Calculated properties

Within BLYP, cubic RbBH₄ [F-43m] is found to have a volume of 15.3 Å³ per atom.

Electrons in AgCuHgGeSe4 [I-4] was studied in r2SCAN+SOC (remark: The undoped crystal's own electrons and holes change the coefficient by 10 μV/K or more up to 10¹⁸ per cm³ at 300 K, up to 10¹⁹ at 600 K and up to 10¹⁹ at 900 K, and the second set's often at heavier doping and lower temperature too. Those values hang on the gap, and on giving electrons and holes the same relaxation time. r2SCAN can close a real gap), where its highest power factor over relaxation time (with a coefficient of at least 100 microvolt per K, 600 K) equals 9.6 ×10¹⁰ W/(m K² s).